At the r2SCAN meta-GGA level, magnesium aluminum boride (MgAl2B28) (P1) shows an occupation n_3p per Al atom of 1.3, an occupied Al 3p band centre relative to the VBM of -7.78 eV, an occupation n_2p per B atom of 2.5 and an occupied B 2p band centre relative to the VBM of -4.94 eV.

According to HSE06 hybrid DFT, NiB2O4 (C2/c) has a highest magnetic moment on any atom of 1.73 Bohr magnetons, a magnetisation μ0M of 0.00 T and an energetic preference for ferromagnetism over the lowest-lying alternative ordering of -6 meV per magnetic atom.

According to PBE0, the Li_Zn–N_O pair in zinc oxide (ZnO) (remark: the host may rearrange around Li_Zn–N_O(+2); Li_Zn probably holds its hole too weakly here; the host may rearrange around N_O(+3)) has a binding energy of the complex (positive = bound) for (Li_Zn–N_O)^{2+} from Li_Zn^{1-} + N_O^{3+} of 2.26 eV.

At the DFT (PBEsol) level, gallium aluminum phosphide (GaAl2P3) (P3m1) (-2.4% biaxial strain in the (0001) plane) shows an E_strain of 14.68 meV atom⁻¹ and a mean biaxial stress (tension positive) of -4.895 GPa.

At the r2SCAN meta-GGA level, platinum titanium oxide (PtTiO4) (Pnma) shows an enthalpy of formation of -1.9 eV/atom.

At the r2SCAN meta-GGA level, the Ga_Si–Mg_Si pair in 4H-SiC (P6_3mc) shows an E(d = 4.36 Å) − E(nearest pair) for q = -3 (lowest found) of -0.44 eV.

According to r2SCAN meta-GGA, Ca6N2Se3 (R-3c) (remark: without LO-TO splitting) has a maximum zone-center phonon frequency (no LO-TO splitting) of 546 cm-1.

At the BEEF-vdW level, Pd2Ni2GeTi (P4mm) shows a computed bandgap of 0.0 eV.